Calculated properties

r²SCAN gives BaCuIrO6 (C2, #5) an electrons per atom (filled shells, Ba 5p) of 5.9, a band centre from the valence band top (filled shells, Ba 5p) of -10.91 eV, an electrons per atom (filled shells, Cu 3d) of 9.0, a band centre from the valence band top (filled shells, Cu 3d) of -3.06 eV, an electrons per atom (filled shells, Ir 5d) of 5.8 and a band centre from the valence band top (filled shells, Ir 5d) of -5.69 eV.